First-principles data

Formula  Functional  VBM of As₂Se₃ relative to Rb₂TeCl₆ [eV]  CBM of As₂Se₃ relative to Rb₂TeCl₆ [eV]
As₂Se₃(010)/Rb₂TeCl₆(110)  r²SCAN+rVV10 with HSE06 band edges  1.45  0.34